- CeBiNpN2 (space group I4mm): r2SCAN field gradient Vzz (Bi) -63.2 ×10²¹ V/m², field gradient's asymmetry (Bi) 0.00, quadrupole coupling size (Bi) 644 MHz, highest NQR line (Bi) 107 MHz